DFT results

## AgHgSe (C2/m), (201) surface
PET-MAD, on structures that it relaxed and DFT didn't results
remark: on (201), S next to Ag and Hg, H to Se
dissociative adsorption barrier of gas-phase H2S (MLIP, on MLIP-relaxed structures): 0.69 eV
H2S dissociation barrier from the adsorbed state, with energies and relaxed structures from a machine-learned interatomic potential: 1.09 eV
transition-state energy ETS for dissociative adsorption of H2S (ML force field for both relaxation and energies): 0.69 eV
MLIP energy of adjacent coadsorbed H2S fragments (MLIP-relaxed structures): 0.41 eV